{"formula": "HfTi2O6", "sg": "Pbcn", "xc": "r2SCAN meta-GGA", "E_form [eV per atom]": -3.48}
{"formula": "RbCu2BrCl2", "sg": "P2_1/m", "xc": "r2SCAN+rVV10 shifted to the HSE06 gap", "long-wavelength refractive index": 1.85, "ε_inf": 3.44, "refractive index at a wavelength of 589 nm": 1.90, "birefringence Δn at long wavelengths": 0.018, "double refraction for 589 nm light": 0.022, "Abbe number": 27}
{"formula": "Mg3HgTe4", "sg": "P-43m", "xc": "HSE06 with spin–orbit coupling", "intrinsic carrier concentration ni at T = 900 K [per cm³]": 9.1e+14}
{"formula": "Nb5RuCN5", "sg": "P3m1", "xc": "rev-vdW-DF2", "DOS near EF (about ±0.4 eV) [states/eV per atom]": 0.534}
{"formula": "tetragonal FeNi (100)/orthorhombic MoO3 (100) interface", "xc": "r2SCAN+rVV10", "remark": "this method failed a lab check: work of separation", "work of separation [J/m2]": 1.83}
{"formula": "Mo9Se11(10-11) surface", "sg": "P6_3/m", "case": "terminated by Se (out of MoSe) over Se, Mo (out of MoSe) and 2 Se", "xc": "r2SCAN meta-GGA", "surface energy per unit area [J/m2]": 0.33}
{"formula": "AlVMoO6", "sg": "P4_2nm", "xc": "r2SCAN+U shifted to the HSE06 gap", "long-wavelength refractive index": 2.56, "ε_inf": 6.57, "refractive index at a wavelength of 589 nm": 2.81, "birefringence Δn at long wavelengths": 0.004, "double refraction for 589 nm light": 0.036, "photon energy hν at the 1 per micron onset of direct absorption [eV]": 1.82}
{"formula": "Pnma NiSi(001) on P4mm BaTiO3(110)", "xc": "r2SCAN+rVV10", "remark": "this method failed a lab check: work of separation", "work of separation [J/m2]": 1.50}